First-principles data

Compound	Space group	Case	Theory	Remark	Result	measured
OsSi2	C2/m	-	r2SCAN	-	resistivity times mean free path along worst axis 234 ×10⁻¹⁶ Ω m²	-
two-layer NbS2Cl2	-	-	r2SCAN+rVV10	this method failed a lab check: work of separation	work of separation 0.230 J/m²	-
B11 TiAg	P4/nmm	Bi-on-Ti substitution, 1 out of 16	LDA	-	density of states within about 0.4 eV of the Fermi level 0.659 states/eV per atom	-
CaRh2Zn4	P42/mnm	-	r2SCAN	-	field gradient Vzz (Ca) 1.78 ×10²¹ V/m²; field gradient's asymmetry (Ca) 0.45; quadrupole coupling size (Ca) 1.75 MHz; highest NQR line (Ca) 0.368 MHz; field gradient Vzz (Rh) -5.64 ×10²¹ V/m²; field gradient's asymmetry (Rh) 0.48	-
Ac2ZnO4	Pnma	-	HSE06	-	calculated band gap 3.85 eV	-
NbTa2W3	Amm2	-	TPSS	-	density of states within about 0.2 eV of the Fermi level 0.713 states/eV per atom	-
Li2CuO2	Immm	-	r2SCAN+U	-	shear modulus 50 GPa; Young's modulus 129 GPa	-
ScFe4Ga4Al4	I4/mmm	-	r2SCAN	metallic, and in good metals electrons carry most of the heat	electronic thermal conductivity by Wiedemann Franz at 300 K (PBEsol) 32 W/(m K); bulk over shear modulus 1.33; longitudinal sound speed 6.01 km/s; transverse sound speed 3.68 km/s; mean sound speed 4.06 km/s; Debye temperature 499 K; minimum lattice thermal conductivity 1.3 W/(m K)	-
Na4MgGe2Se6	C2	-	r2SCAN	-	bulk over shear modulus 1.52; longitudinal sound speed 3.82 km/s; transverse sound speed 2.26 km/s; mean sound speed 2.51 km/s; Debye temperature 258 K; minimum lattice thermal conductivity 0.55 W/(m K)	-
CsBr2F	P4/mmm	-	r2SCAN+rVV10	-	electron mass (in the ab plane) 2.9 m_e; electron mass (along c) 0.16 m_e	-
SrCaIr4	F-43m	193Ir Mössbauer spectroscopy	r2SCAN	-	isomer shift against Ir metal (Ir) 1.27 mm/s	-
FePdPtCu	I-4m2	-	r2SCAN	-	site moments (Fe) 3.45 μB; site moments (Pd) 0.30 μB; site moments (Pt) 0.36 μB; site moments (Cu) 0.04 μB	-
Sr2Ag3InSb4	P-4m2	-	r2SCAN+rVV10	-	colour CIELAB (L*) 74; colour CIELAB (a*) -2; colour CIELAB (b*) -2; colour CIELAB (C*) 3	-
F-43m GaSb(100) on F-43m ZnTe(100), fit 2	-	-	r2SCAN+rVV10 with dielectric-dependent hybrid r2SCAN band edges	-	valence offset (film less substrate) 0.63 eV	the interface of GaSb with ZnTe: valence band offset 0.34 eV (GaSb's edge is the higher, (110) face, crystalline ZnTe on GaSb(110), photoemission)
Sr3Zn2Sn3	Cmcm	-	r2SCAN	-	volume 28.4 Å³/atom	-
TaFeAs	F-43m	-	HSE06	-	calculated band gap 1.69 eV	-
Sr2PdAl3	R-3m	-	r2SCAN	-	electrons per atom (filled shells, Pd 4d) 9.4; band centre from the Fermi level (filled shells, Pd 4d) -3.02 eV; electrons per atom (filled shells, Al 3p) 2.6; band centre from the Fermi level (filled shells, Al 3p) -2.38 eV	-
CaGa2O4	Pbcm	-	r2SCAN	-	distance to the next valence band 0.00 eV	-
CsLiZrF6	P312	-	DSH	-	calculated smallest direct gap 13.07 eV	-
RhSnTe	P21/c	-	r2SCAN	-	bulk over shear modulus 1.72; longitudinal sound speed 4.60 km/s; transverse sound speed 2.63 km/s; mean sound speed 2.93 km/s; Debye temperature 308 K; minimum lattice thermal conductivity 0.69 W/(m K)	-
amorphous Ge35Sb21Se44	-	-	r2SCAN with HSE06's shift	a learned potential made the glass; this method failed a lab check: Tauc gap, between like materials	calculated Tauc gap 0.628 eV	-
weberite Sr2Sb2O7	-	holes in the valence band	HSE06+SOC	-	Seebeck coefficient at 600 K (doping 1e+18 per cm³) 734 μV/K; Seebeck coefficient at 600 K (doping 1e+19 per cm³) 536 μV/K; Seebeck coefficient at 600 K (doping 1e+20 per cm³) 339 μV/K; Seebeck coefficient at 600 K (doping 1e+21 per cm³) 149 μV/K	-
NaCu(SO4)F	C2/c	-	r2SCAN and HSE06	-	electronic permittivity 2.56; refractive index 1.60; birefringence 0.094; reflectance below the gap 0.053; electronic polarisability 7.60 Å³ per formula unit; highest polar longitudinal frequency 1227 cm-1	-
SrNiZrS3	Cmcm	-	r2SCAN	-	states at the Fermi level 0.12 per eV per atom	-